Computed values

| formula | space group | case | method | result |
|---|---|---|---|---|
| HfTi2B4 | Immm | - | PBEsol | lowest q = 0 optical phonon frequency ν_opt (minus sign if imaginary) 210.9 1/cm |
| monoclinic Lu₄N₂O₃ | C2/m | - | MACE-MPA-0 (machine-learned potential) | volume per atom 14.4 Å^3/atom |
| Au7In2Bi | Cmmm | - | r2SCAN | electric field gradient V_zz at In -14.4 ×10²¹ V/m²; EFG asymmetry parameter η at the In site 0.40; modulus of the indium nuclear quadrupole coupling e²Qq/h 269 MHz; highest nuclear quadrupole resonance frequency of indium 44.2 MHz; electric field gradient V_zz at Bi 13.0 ×10²¹ V/m² |
| tetragonal ordered CdGe₀.₅Si₀.₅P₂ | I4̄ | Al replacing Si | r²SCAN with HSE06 band edges | (0/-) defect level above the top of the valence band 0.03 eV; (0/-) defect level below the bottom of the conduction band 2.05 eV |